First-principles data

We ran r2SCAN+U on ilmenite-type NiMnO₃ and found that its mean coefficient of linear thermal expansion at 1000 K is 9.4 10⁻⁶/K and its mean coefficient of linear thermal expansion at 1300 K is 9.5 10⁻⁶/K.
We ran r2SCAN+rVV10 on chalcopyrite zinc tin diarsenide and found that its mean coefficient of linear thermal expansion at 1000 K is 7.1 10⁻⁶/K and its mean coefficient of linear thermal expansion at 1300 K is 7.1 10⁻⁶/K.
In the lab, InBi (P4/nmm) shows a linear thermal expansion coefficient of 61 10⁻⁶/K (B10 tetragonal, in the basal plane, 293 K). We ran r2SCAN+rVV10 on InBi [P4/nmm] and found that its mean coefficient of linear thermal expansion at 100 K is 11.9 10⁻⁶/K, its mean coefficient of linear thermal expansion at 200 K is 12.6 10⁻⁶/K, its mean coefficient of linear thermal expansion at room temperature is 12.8 10⁻⁶/K, its mean coefficient of linear thermal expansion at 400 K is 12.9 10⁻⁶/K, its mean coefficient of linear thermal expansion at 500 K is 12.9 10⁻⁶/K and its mean coefficient of linear thermal expansion at 700 K is 13.0 10⁻⁶/K.